Simulation summary

[r²SCAN] tetragonal NiIr3 intermetallic (space group I4/mmm): partial DOS of Ni 3d states at E_F per eV and Ni atom = 0.75, partial DOS of Ir 5d states at E_F per eV and Ir atom = 0.84
[r²SCAN+rVV10 with HSE06 band edges] zircon-type HfSiO4(100) contacted by marcasite-type CuSe2(101) (remark: this method failed a lab check: a barrier's change between two metals on one substrate): n-type barrier height = 3.57 eV, p-type barrier height = 3.72 eV
[r²SCAN] rhombohedral calcium indium tin oxide (CaIn2SnO6) (space group R3), pressurized to 6 GPa: min. optical phonon freq. at Γ (imag. as negative) = 140.2 cm^-1
[PBEsol] orthorhombic lanthanum ruthenium silicide (LaRuSi2) (space group Cmcm): atomic volume = 18.7 Å³ per atom
[r²SCAN+rVV10] trigonal Ta3SeI3Br4 (space group P3m1): EFG tensor eigenvalue V_zz for I = -30.5 ×10²¹ V/m², EFG asymmetry parameter η at the I site = 0.84, I quadrupolar coupling magnitude = 508 MHz, highest-frequency I NQR line = 138 MHz
[r²SCAN+rVV10] CaPdSb (space group Pnma), (100) surface: electron work function = 2.45 eV
[r²SCAN+U] tetragonal cobalt manganite (space group P41): hole effective mass m_h* in the (001) plane = 5.3 mₑ, hole effective mass along [001] = 1.9 mₑ
[r²SCAN+rVV10] monoclinic LiAlP2S6 (space group C2/c), calculated at 600 K: median phonon group velocity (heat-carrying modes, κ_max direction) = 2.7 km/s, median heat-carrier lifetime in the most thermally conductive direction = 3.7 ps